Simulation summary

| Compound | Functional | Remark | Result |
|---|---|---|---|
| single-layer WS<sub>2</sub> supported on ZrN (100) | r2SCAN+rVV10 | - | work of separation without relaxation 1.029 J/m2; equilibrium interlayer distance d<sub>eq</sub> 2.896 Å; work function Φ of the contact 2.195 eV; sheet-induced vacuum level shift 1.895 eV |
| single-layer PtS<sub>2</sub> supported on IrTe<sub>2</sub> | r2SCAN+rVV10 | - | work of separation without relaxation 0.342 J/m2; equilibrium interlayer distance d<sub>eq</sub> 3.12 Å; work function Φ of the contact 5.13 eV |
| single-layer PdSe<sub>2</sub> supported on ZrSiTe | r2SCAN+rVV10 | - | work of separation without relaxation 0.284 J/m2; equilibrium interlayer distance d<sub>eq</sub> 3.29 Å; work function Φ of the contact 4.85 eV; sheet-induced vacuum level shift 0.127 eV |
| single-layer MoSSe (S side down) supported on Ti (10-10) | r2SCAN+rVV10 | the sheet didn't stay whole | work of separation without relaxation 3.878 J/m2; equilibrium interlayer distance d<sub>eq</sub> 1.443 Å; work function Φ of the contact 3.955 eV; sheet-induced vacuum level shift 0.539 eV |